Simulation summary

Formula	Symmetry	Case	Functional	Result
Ti₄CuAl₅	P3m1	-	BEEF-vdW	electronic DOS in a window of about ±0.4 eV centered on the Fermi energy 0.787 states/eV per atom
Sc₈AsP₃Se₄	R-3m	-	DFT-r2SCAN	electronic DOS in a window of about ±0.4 eV centered on the Fermi energy 0.391 states/eV per atom; Sc₂AsSe–Sc₂PSe mixing energy (R-3m endmembers as reference) 1.600 meV per atom
Ti₈Al₂C₃N₃	P-3m1	-	BLYP	electronic DOS in a window of about ±0.4 eV centered on the Fermi energy 0.336 states/eV per atom
Pd₂Cu₁₃	P-1	+3% biaxial strain in the (001) plane	DFT-r2SCAN	electronic DOS in a window of about ±0.4 eV centered on the Fermi energy 0.299 states/eV per atom; energy relative to the unstrained structure 10.51 meV per atom; mean in-plane stress (negative in compression) 3.955 GPa
BaLaSi₂	Cmcm	-	DFT-HSE06	electronic DOS in a window of about ±0.4 eV centered on the Fermi energy 0.550 states/eV per atom
TiMo₂Si₂C₅	R3m	Ta atom occupying a Ti lattice site (Ta(Ti)), 1 in 4	DFT-r2SCAN	electronic DOS in a window of about ±0.4 eV centered on the Fermi energy 0.355 states/eV per atom
PtNi	R-3m	no spin	BEEF-vdW	electronic DOS in a window of about ±0.4 eV centered on the Fermi energy 1.930 states/eV per atom
Ta2Pt9Ni	P4/mmm	-	DFT-r2SCAN	electronic DOS in a window of about ±0.4 eV centered on the Fermi energy 0.493 states/eV per atom; spin polarisation in the vicinity of the Fermi level -31.61 %; maximum local spin moment 1.096 μ_B